First-principles data

With DFT-r2SCAN, we obtain for Rh$_2$FeSi (P4/mmm, No. 123) a wavelength (dip in reflectance) of 440 nm and a reflectance (dip in reflectance) of 47 %.
Calculations on antiperovskite La$_3$AlN with r²SCAN+rVV10 yield a wavelength (dip in reflectance) of 520 nm and a reflectance (dip in reflectance) of 49 %.
With DFT-r2SCAN, we obtain for iron trialuminide (Cmcm, No. 63) a wavelength (dip in reflectance) of 690 nm and a reflectance (dip in reflectance) of 40 %.
With DFT-r2SCAN, we obtain for ScPd$_3$Ga$_2$ (P$\bar{3}$m1, No. 164) a wavelength (dip in reflectance) of 460 nm and a reflectance (dip in reflectance) of 38 %.
Calculations on Zr$_2$NbGa (P4/mmm, No. 123) with DFT-r2SCAN yield a wavelength (dip in reflectance) of 550 nm and a reflectance (dip in reflectance) of 50 %.
Calculations on Mg$_4$Pt$_7$Ga$_6$ (Im$\bar{3}$m, No. 229) with DFT-r2SCAN yield a wavelength (dip in reflectance) of 530 nm and a reflectance (dip in reflectance) of 47 %.
Calculations on LaPd$_6$B (R$\bar{3}$m, No. 166) with DFT-r2SCAN yield a wavelength (dip in reflectance) of 510 nm and a reflectance (dip in reflectance) of 44 %.
With DFT-r2SCAN, we obtain for CaPtZn (Pnma) a wavelength (dip in reflectance) of 690 nm and a reflectance (dip in reflectance) of 51 %.
With r²SCAN+rVV10, we obtain for GeTe$_3$ (Pmm2, No. 25) a wavelength (dip in reflectance) of 630 nm and a reflectance (dip in reflectance) of 62 %.
Calculations on Sr$_2$Rh$_3$AgSb$_4$ (P$\bar{4}$m2, No. 115) with DFT-r2SCAN yield a wavelength (dip in reflectance) of 420 nm and a reflectance (dip in reflectance) of 25 %.
Calculations on La$_2$Ru$_3$Ge (R$\bar{3}$m, No. 166) with DFT-r2SCAN yield a wavelength (dip in reflectance) of 450 nm and a reflectance (dip in reflectance) of 51 %.
Calculations on LaNi$_3$Ga$_2$ (P6/mmm, No. 191) with DFT-r2SCAN yield a wavelength (dip in reflectance) of 510 nm and a reflectance (dip in reflectance) of 42 %.
With DFT-r2SCAN, we obtain for TiIr$_6$Zn$_5$ (Cmmm, No. 65) a wavelength (dip in reflectance) of 650 nm and a reflectance (dip in reflectance) of 45 %.
Calculations on Y$_3$HgCd$_3$Ga$_2$ (P$\bar{6}$2m, No. 189) with DFT-r2SCAN yield a wavelength (dip in reflectance) of 720 nm and a reflectance (dip in reflectance) of 51 %.
With DFT-r2SCAN, we obtain for LuAgPb (P$\bar{6}$2m, No. 189) a wavelength (dip in reflectance) of 660 nm and a reflectance (dip in reflectance) of 50 %.
With DFT-r2SCAN, we obtain for ScMg2Zn6 (P6/mmm) a wavelength (dip in reflectance) of 480 nm and a reflectance (dip in reflectance) of 61 %.
Calculations on Ca2Pd4GaSi3 (P-4m2) with DFT-r2SCAN yield a wavelength (dip in reflectance) of 650 nm and a reflectance (dip in reflectance) of 67 %.
With DFT-r2SCAN, we obtain for SrAlSn$_2$ (P2$_1$/m, No. 11) a wavelength (dip in reflectance) of 690 nm and a reflectance (dip in reflectance) of 47 %.
Calculations on HfRuZn11 (C2/m) with DFT-r2SCAN yield a wavelength (dip in reflectance) of 430 nm and a reflectance (dip in reflectance) of 53 %.
With DFT-r2SCAN, we obtain for Ba$_2$Mg$_6$Al$_3$ (P$\bar{6}$2m, No. 189) a wavelength (dip in reflectance) of 590 nm and a reflectance (dip in reflectance) of 50 %.
Calculations on Ti4MnIr (P4/mmm) with DFT-r2SCAN yield a wavelength (dip in reflectance) of 400 nm and a reflectance (dip in reflectance) of 50 %.
With DFT-r2SCAN, we obtain for LaScPd$_2$Zn$_2$ (P$\bar{3}$m1, No. 164) a wavelength (dip in reflectance) of 480 nm and a reflectance (dip in reflectance) of 41 %.
With DFT-r2SCAN, we obtain for Ag$_3$AuZn$_4$ (I4/mmm, No. 139) a wavelength (dip in reflectance) of 410 nm and a reflectance (dip in reflectance) of 57 %.
With DFT-r2SCAN, we obtain for BaMg$_2$Ag$_4$Al (R$\bar{3}$m, No. 166) a wavelength (dip in reflectance) of 610 nm and a reflectance (dip in reflectance) of 55 %.